{"compound": "orthorhombic Sr2Ge", "space_group": "Pnma", "method": "r²SCAN", "highest polar longitudinal optical phonon frequency [1/cm]": 170}
{"compound": "Zn₂BaSi₂O₇", "space_group": "Cmcm, orthorhombic", "system": "sheared by +4.5% between the [100] and [001] axes", "method": "PET-OMAD-S (machine-learned potential)", "E_strain [meV/atom]": 4.129, "stress in shear [GPa]": 2.087}
{"compound": "ordered Cd₀.₅Zn₀.₅Te", "space_group": "Cm, monoclinic", "system": "interstitial H", "method": "HSE06", "transition level ε(1+/1−) measured from the VBM [eV]": 1.07, "transition level ε(1+/1−) measured down from the CBM [eV]": 0.76}
{"compound": "Ga₂AgCuZr₈", "space_group": "P422, tetragonal", "method": "PET-OMat-S (machine-learned potential)", "average volume per atom [Å3/atom]": 20}
{"compound": "Zn₄HfY", "space_group": "Pmmm, orthorhombic", "method": "r²SCAN", "bandwidth of hyperbolic dispersion [eV]": 0.00, "average interband dielectric loss factor ε″ over the 800–2500 nm band": 27}
{"compound": "Sr6Ag3Al2Sn", "space_group": "C2", "method": "MACE-MPA-0 (machine-learned potential)", "transverse elastic wave velocity in the polycrystal [km s⁻¹]": 1.641, "Debye temperature (elastic) [K]": 169.2}
{"compound": "Co3Zn", "space_group": "P4/mmm", "method": "r²SCAN", "bulk modulus K [GPa]": 178}
{"compound": "Zn₄AuAg₄", "space_group": "I4/mmm, tetragonal", "method": "r²SCAN", "ω_p [eV]": 8.37, "RMS Fermi velocity [×10⁵ m/s]": 12.8, "resistivity–mean free path product (ρλ) [×10⁻¹⁶ Ω m²]": 9.25, "minimum unscreened plasma frequency [eV]": 8.22, "highest plasma frequency ω_p in any direction [eV]": 8.65, "figure of merit ρλ along the optimal transport axis [×10⁻¹⁶ Ω m²]": 8.45}
{"compound": "InSbSe₄", "space_group": "P2/m, monoclinic", "method": "r²SCAN+rVV10", "average volume per atom [Å3/atom]": 26}
{"compound": "indium phosphide (110) on copper gallium sulfide (101), coincidence cell 2", "method": "r²SCAN+rVV10", "work of interfacial separation [J/m^2]": 0.915, "shortest interatomic distance across the interface [Å]": 2.17, "interfacial dipole shift [eV]": -0.150}
{"compound": "ordered Cd₀.₂Zn₀.₈O", "space_group": "I-4m2, tetragonal", "system": "O monovacancy, 4f site at (0, 0.5, 0.06)", "method": "HSE06", "remark": "further charges may be stable", "transition level ε(2+/0) measured from the VBM [eV]": 0.97, "transition level ε(2+/0) measured down from the CBM [eV]": 0.92}
{"compound": "AlPt₂Zr₂Sb", "space_group": "I-42d, tetragonal", "method": "GGA-PBEsol", "average volume per atom [Å3/atom]": 20}